First-principles data

At the r²SCAN shifted to the HSE06 gap level, VZnAsO6 (#163) shows a zero-frequency electronic refractive index of 2.40, an electronic dielectric constant of 5.75, a real refractive index (589 nm) of 2.59, a long-wavelength birefringence of 0.199, a birefringence Δn at 589 nm of 0.223 and an Abbe number of 8.2. At the r²SCAN+rVV10 shifted to the HSE06 gap level, CeLa2Na3Te6 (#12) shows a zero-frequency electronic refractive index of 2.41, an electronic dielectric constant of 5.81, a real refractive index (589 nm) of 2.58, a long-wavelength birefringence of 0.117, a birefringence Δn at 589 nm of 0.155 and a direct absorption onset at α = 1 μm⁻¹ of 3.21 eV. At the r²SCAN+rVV10 shifted to the HSE06 gap level, Tl6SBr4 (#128) shows a zero-frequency electronic refractive index of 2.55, an electronic dielectric constant of 6.50, a real refractive index (589 nm) of 2.85, a long-wavelength birefringence of 0.106, a birefringence Δn at 589 nm of 0.309 and a direct absorption onset at α = 1 μm⁻¹ of 2.22 eV. According to r²SCAN+rVV10 shifted to the HSE06 gap, FrCuPuSe3 (Cmcm) has a zero-frequency electronic refractive index of 2.83, an electronic dielectric constant of 8.02, a long-wavelength birefringence of 0.808, a birefringence Δn at 589 nm of 1.052 and a direct absorption onset at α = 1 μm⁻¹ of 1.29 eV. According to r²SCAN shifted to the HSE06 gap with spin–orbit coupling, Ca6N3IF2 (P-3m1) has a zero-frequency electronic refractive index of 2.13, an electronic dielectric constant of 4.53, a real refractive index (589 nm) of 2.24, a long-wavelength birefringence of 0.033, a birefringence Δn at 589 nm of 0.034 and a direct absorption onset at α = 1 μm⁻¹ of 3.03 eV. At the r²SCAN shifted to the HSE06 gap level, Ga4Sr3O9 (#2) shows a zero-frequency electronic refractive index of 1.73, an electronic dielectric constant of 3.01, a real refractive index (589 nm) of 1.76, a long-wavelength birefringence of 0.017, a birefringence Δn at 589 nm of 0.017 and an Abbe number of 42. At the r²SCAN+rVV10 shifted to the HSE06 gap level, C8H13N2O5P (#7) shows a zero-frequency electronic refractive index of 1.66, an electronic dielectric constant of 2.76, a real refractive index (589 nm) of 1.69, a long-wavelength birefringence of 0.106, a birefringence Δn at 589 nm of 0.119 and an Abbe number of 35. At the r²SCAN+rVV10 shifted to the HSE06 gap level, C12H14CaN8 (P21/c) shows a zero-frequency electronic refractive index of 1.69, an electronic dielectric constant of 2.87, a real refractive index (589 nm) of 1.72, a long-wavelength birefringence of 0.066, a birefringence Δn at 589 nm of 0.072 and an Abbe number of 35.